Calculated properties

Crystal & Space group & Theory & Remark & Result \\
\hline
ScAuGa & P-62m & PET-OMAD-S (machine-learned potential) & - & conventional cell volume 159.9 Å³; number of atoms in the cell 9 \\
TlAuSe & P4/nmm & optB88-vdW & doubtful: it relaxed to a cell whose proportions differ from the given one's by over 8% & conventional cell volume 154.5 Å³; number of atoms in the cell 6; volume per atom 25.76 Å³ \\
ScGa2 & Cmcm & r2SCAN & - & volume of the conventional unit cell 219.9 Å³; number of formula units Z 4 \\
Sr2Ge2SeS3 & P2_1 & r2SCAN & - & conventional cell volume (16 atoms) 395.7 Å³ \\
YZrZn2 & P4/mmm & vdW-DF & - & cell volume V (Z = 1) 84.90 Å³ \\
HfZrC2 & I41/amd & LDA & - & cell volume 195.4 Å³; number of atoms in the cell 16; volume per atom 12.21 Å³ \\
Mg9Al & P-6m2 & r2SCAN & - & volume of the conventional unit cell (10 atoms) 217.4 Å³; volume per atom 21.74 Å³ \\
Cs2Mn4Se3S & Amm2 & SevenNet-l3i5 (machine-learned potential) & not the ground state; doubtful: it relaxed to a cell whose proportions differ from the given one's by over 8% & unit-cell volume 494.9 Å³; number of atoms in the cell 20 \\